crystal; symmetry; theory; onset of direct absorption at 1 per μm [eV]; calculated onset above band gap [eV]; onset of direct absorption at 10 per μm [eV]; direct absorption at 589 nm [per μm]; efficiency of an ideal solar cell 0.5 μm thick by direct absorption [%]
trigonal Ca1 Cl6 Na1 V1; P-31c, no. 163; r2SCAN+U+rVV10 shifted to the HSE06 gap; 3.09; 0.11; 4.00; 0.00; 1.8
orthorhombic Be1 Cs1 Se3 Y1; Cmcm, no. 63; r2SCAN+rVV10 shifted to the HSE06 gap; 3.06; 0.13; 3.71; 0.00; 3.6
monoclinic F6 Pu1 Rb1 Tl2; P2_1/c, no. 14; r2SCAN shifted to the HSE06 gap; 3.66; 0.83; 6.86; 0.00; 2.5
monoclinic At1 Ba2 F1 O1; C2/m, no. 12; r2SCAN+rVV10 shifted to the HSE06 gap; 4.25; 0.21; 5.06; 0.00; 0.0
triclinic C9H12BrN3O4S; P-1, no. 2; r2SCAN+rVV10 shifted to the HSE06 gap; 3.58; 0.06; 3.58; 0.00; 0.9
orthorhombic C3H6AgClN4; Pnma, no. 62; r2SCAN+rVV10 shifted to the HSE06 gap; 3.73; 0.07; 5.05; 0.00; 0.4
trigonal Ba1 Hf1 O8 P2; P-3, no. 147; r2SCAN shifted to the HSE06 gap; 6.99; 0.06; 7.16; 0.00; 0.0
triclinic Cd4 O14 Te4; P-1, no. 2; r2SCAN shifted to the HSE06 gap; 3.96; 0.36; 4.26; 0.00; 0.1